Simulation summary

| crystal | space group | theory | remark | result |
|---|---|---|---|---|
| orthorhombic K₂NaInAs₂ | Ibam | r²SCAN + spin-orbit coupling | The undoped crystal's own electrons and holes change the coefficient by 10 μV/K or more up to 10¹⁸ per cm³ at 900 K, and the second set's often at heavier doping and lower temperature too. Those values hang on the gap, and on giving electrons and holes the same relaxation time. r2SCAN usually makes a gap too narrow. HSE06 gives these bands a gap of 1.37 eV | undoped electrical conductivity over relaxation time at 900 K 0.0052 ×10¹⁸ per Ω m s |
| tetragonal La₃Ta₂N₅Se₂ | I4/mmm | r²SCAN + spin-orbit coupling | The undoped crystal's own electrons and holes change the coefficient by 10 μV/K or more up to 10¹⁹ per cm³ at 600 K and up to 10²⁰ at 900 K, and the second set's often at heavier doping and lower temperature too. Those values, of which some even have their sign reversed, hang on the gap, and on giving electrons and holes the same relaxation time. r2SCAN usually makes a gap too narrow. HSE06 gives these bands a gap of 0.72 eV | ratio of a-axis electrical conductivity to relaxation time at 300 K without doping 0.0055 ×10¹⁸ per Ω m s; ratio of a-axis electrical conductivity to relaxation time at 600 K without doping 0.31 ×10¹⁸ per Ω m s; ratio of a-axis electrical conductivity to relaxation time at 900 K without doping 1.4 ×10¹⁸ per Ω m s; intrinsic c-axis conductivity normalised by the relaxation time τ at 300 K 0.00018 ×10¹⁸ per Ω m s; intrinsic c-axis conductivity normalised by the relaxation time τ at 600 K 0.013 ×10¹⁸ per Ω m s; intrinsic c-axis conductivity normalised by the relaxation time τ at 900 K 0.068 ×10¹⁸ per Ω m s |
| hexagonal ScAlCO | P6₃mc | r²SCAN + spin-orbit coupling | - | undoped electrical conductivity over relaxation time at 900 K 0.0016 ×10¹⁸ per Ω m s |
| BiS2 | C2/m | HSE06 + spin-orbit coupling | - | undoped electrical conductivity over relaxation time at 600 K 4.6e-05 ×10¹⁸ per Ω m s; undoped electrical conductivity over relaxation time at 900 K 0.0050 ×10¹⁸ per Ω m s |
| monoclinic indium sesquiselenide | Cc | HSE06 + spin-orbit coupling | - | relaxation-time-normalized electrical conductivity of the undoped crystal along its most conductive axis at 900 K 0.00087 ×10¹⁸ per Ω m s; undoped electrical conductivity over relaxation time along the second principal axis at 900 K 0.00067 ×10¹⁸ per Ω m s; intrinsic conductivity per relaxation time σ/τ at 900 K along the least conductive axis 0.00064 ×10¹⁸ per Ω m s |
| hexagonal NdAgPb | P6₃mc | HSE06 | - | ratio of a-axis electrical conductivity to relaxation time at 300 K without doping 74 ×10¹⁸ per Ω m s; ratio of a-axis electrical conductivity to relaxation time at 600 K without doping 74 ×10¹⁸ per Ω m s; ratio of a-axis electrical conductivity to relaxation time at 900 K without doping 74 ×10¹⁸ per Ω m s; intrinsic c-axis conductivity normalised by the relaxation time τ at 300 K 28 ×10¹⁸ per Ω m s; intrinsic c-axis conductivity normalised by the relaxation time τ at 600 K 30 ×10¹⁸ per Ω m s; intrinsic c-axis conductivity normalised by the relaxation time τ at 900 K 32 ×10¹⁸ per Ω m s |
| orthorhombic IrGa₂ | Cmcm | HSE06 + spin-orbit coupling | - | undoped electrical conductivity over relaxation time at 300 K 420 ×10¹⁸ per Ω m s; undoped electrical conductivity over relaxation time at 600 K 420 ×10¹⁸ per Ω m s; undoped electrical conductivity over relaxation time at 900 K 420 ×10¹⁸ per Ω m s |
| rock-salt LaN | Fm-3m | r²SCAN + spin-orbit coupling | The undoped crystal's own electrons and holes change the coefficient by 10 μV/K or more up to 10¹⁹ per cm³ at 300 K, up to 10²⁰ at 600 K and up to 10²⁰ at 900 K, and the second set's often at heavier doping and lower temperature too. Those values, of which some even have their sign reversed, hang on the gap, and on giving electrons and holes the same relaxation time. r2SCAN usually makes a gap too narrow. HSE06 gives these bands a gap of 0.65 eV | undoped electrical conductivity over relaxation time at 300 K 0.36 ×10¹⁸ per Ω m s; undoped electrical conductivity over relaxation time at 600 K 3.1 ×10¹⁸ per Ω m s; undoped electrical conductivity over relaxation time at 900 K 8.4 ×10¹⁸ per Ω m s |